Q: What does N12 give for hexagonal LiBa2CuAs2 [P-6m2, No. 187]?
A: The unit cell volume (Z = 1) is 151.5 Å³.

Q: What does DFT-r2SCAN give for TaNb3Ga2C2 [P3m1]?
A: The unit cell volume is 115.0 Å³ and the number of atoms in the cell is 8.

Task: estimate the DFT-r2SCAN result for orthorhombic KTbZnO3 [Cmcm, No. 63].
Answer: unit cell volume (Z = 4) 391.7 Å³

Task: estimate the DFT-PBEsol result for tetragonal Nb8Os [I4/mmm, No. 139].
Answer: unit cell volume (18 atoms) 305.0 Å³

Q: What does PET-OMat-S (machine-learned potential) give for trigonal Mg2Cu4S3Te3 [P3m1, No. 156]?
A: The unit cell volume is 279.0 Å³, the number of formula units Z is 1 and the volume per atom is 23.25 Å³.

Task: estimate the DFT-PBEsol result for monoclinic Ba2Ag5SbSe5S [Cm, No. 8].
Answer: unit cell volume 681.0 Å³ and number of formula units Z 2

Task: estimate the SCAN result for tetragonal Sr2SeTe [P4/nmm, No. 129].
Answer: unit cell volume 317.8 Å³, number of formula units Z 2 and volume per atom 39.73 Å³

Task: estimate the DFT-PBE result for FeTaO4 [P21/c].
Answer: unit cell volume 136.7 Å³, number of atoms in the cell 12 and volume per atom 11.39 Å³

Task: estimate the DFT-r2SCAN result for LaLu5Al2O12 [Cm].
Answer: unit cell volume 515.4 Å³ and number of atoms in the cell 40

Task: estimate the r2SCAN+rVV10 result for orthorhombic C8H7N3S2 [P212121, No. 19].
Answer: unit cell volume (Z = 4) 836.0 Å³

Q: What does r2SCAN+rVV10 give for Ni4IrCu9Ga2 [Cmmm]?
A: The unit cell volume (32 atoms) is 368.3 Å³.

Q: What does DFT-r2SCAN give for FePd2Au [P4/mmm]?
A: The unit cell volume (4 atoms) is 60.04 Å³.

Q: What does DFT-PBE give for Hg6S5Se [C2/m]?
A: The unit cell volume (Z = 2) is 532.9 Å³.

Q: What does SCAN+rVV10 give for monoclinic HfPtSe2Te2 [Cm, No. 8]?
A: The unit cell volume is 309.7 Å³, the number of atoms in the cell is 12 and the volume per atom is 25.81 Å³.

Q: What does r2SCAN+rVV10 give for monoclinic Hg3Bi2P4 [C2/m, No. 12]?
A: The unit cell volume is 451.8 Å³ and the number of atoms in the cell is 18.

Q: What does DFT-HSE06 give for orthorhombic SnNbO3F [Pna21, No. 33]?
A: The unit cell volume is 358.1 Å³ and the number of atoms in the cell is 24.

Task: estimate the r2SCAN+rVV10 result for trigonal Nb2Se3S [P3m1, No. 156].
Answer: unit cell volume (6 atoms) 129.7 Å³ and volume per atom 21.62 Å³

Task: estimate the DFT-PBEsol result for tetragonal CaCu2GeS4 [I-42m, No. 121].
Answer: unit cell volume 322.1 Å³ and number of formula units Z 2

Q: What does DFT-PBEsol give for monoclinic SiGe4C7 [Cm, No. 8]?
A: The unit cell volume is 284.0 Å³ and the number of formula units Z is 2.

Q: What does DFT-r2SCAN give for orthorhombic Ag14AuGa [Amm2, No. 38]?
A: The unit cell volume is 550.7 Å³ and the number of formula units Z is 2.

Task: estimate the r2SCAN+rVV10 result for orthorhombic EuI2 [Pnma, No. 62].
Answer: unit cell volume 487.7 Å³ and number of atoms in the cell 12

Q: What does DFT-r2SCAN give for Sr2PtO3 [Immm]?
A: The unit cell volume is 183.0 Å³, the number of formula units Z is 2 and the volume per atom is 15.25 Å³.

Q: What does vdW-DF2 give for monoclinic Ag4Au2In [Cm, No. 8]?
A: The unit cell volume is 296.3 Å³ and the number of atoms in the cell is 14.

Task: estimate the r2SCAN+rVV10 result for orthorhombic NaLiS [Pnma, No. 62].
Answer: unit cell volume (Z = 4) 201.7 Å³

Task: estimate the r2SCAN+rVV10 result for tetragonal MgGa2GeP4 [I-4, No. 82].
Answer: unit cell volume 335.4 Å³ and number of atoms in the cell 16

Task: estimate the DFT-r2SCAN result for orthorhombic ThV4O12 [Pbcn, No. 60].
Answer: unit cell volume (68 atoms) 1212 Å³ and volume per atom 17.82 Å³

Q: What does DFT-r2SCAN give for hexagonal Al4SiC2 [P63/mmc, No. 194]?
A: The unit cell volume is 175.0 Å³, the number of atoms in the cell is 14 and the volume per atom is 12.50 Å³.

Q: What does DFT-PBEsol give for rhombohedral CrGeF6 [R-3, No. 148]?
A: The unit cell volume (hexagonal axes) is 323.8 Å³ and the number of atoms in the cell is 24.

Q: What does AM05 give for orthorhombic Zr2RhP [Amm2, No. 38]?
A: The unit cell volume (8 atoms) is 137.7 Å³.

Task: estimate the DFT-PBE result for orthorhombic Li2CdGeO4 [C2221, No. 20].
Answer: unit cell volume (Z = 4) 412.0 Å³

Q: What does DFT-PBE give for trigonal LaMgSnI [P-3m1, No. 164]?
A: The unit cell volume (Z = 2) is 300.5 Å³.

Q: What does DFT-r2SCAN give for cubic ScNb3C3 [I4132, No. 214]?
A: The unit cell volume (56 atoms) is 728.6 Å³.